Calculated properties

S3SeSn2 in Pm was studied in r2SCAN+rVV10, where its hole mass (along b) equals 0.30 m_e, its hole mass (at 19° from the normal to the bc plane) equals 2.2 m_e and its hole mass (at 19° from c) equals 8.5 m_e.

Ca4Ga2IrRu3Si2 in Fmm2 was studied in r²SCAN, where its volume equals 21 Å³ per atom.

Within HSE06, ReSi5N8 in P1 (far pair) is found to have a lattice constant a of 5.733 Å, a lattice constant b of 7.865 Å, a lattice constant c of 7.877 Å and a shortest distance between the two Re atoms of 4.569 Å.

PdC10N2H10I2 in C2/m was studied in r2SCAN+rVV10, where its formation energy equals -0.1 eV per atom.

AsGa4NP2 in Cm (biaxial ε_∥ = +2.4%, (001) plane) was studied in GGA-PBEsol (remark: without LO-TO splitting), where its highest zone-center phonon equals 541 cm⁻¹.

Within HSE06, CeCl6Cs2 in Fm-3m is found to have a calculated band gap of 3.4 eV.

Within r2SCAN+U+rVV10, Cl6MoNa3 in P-31c is found to have a mean Bader basin volume (Na) of 9.2 Å³, a mean Bader basin volume (Mo) of 14.1 Å³ and a mean Bader basin volume (Cl) of 33.1 Å³.

Within r2SCAN+D3(BJ), C6H9N3S2 in P21 is found to have a formation energy of -0.1 eV per atom.

a Mg(OH)2/GaSe van der Waals heterostructure was studied in r2SCAN+rVV10 with HSE06 band edges, where its electron barrier from the lower sheet into the upper equals 2.37 eV.

CClLaN2 in P21/m (300 K) was studied in r²SCAN, where its frequency below which heat is carried in 100 nm grains (50%) equals 76 cm-1 and its frequency below which heat is carried in 100 nm grains (90%) equals 181 cm-1.

Within r2SCAN and HSE06, O4PuSr in C2/m is found to have a static dielectric constant of 14.

Within r2SCAN+rVV10, the (121) surface of Cd4MnTe5 in I-4 is found to have a surface energy of 0.5 J/m².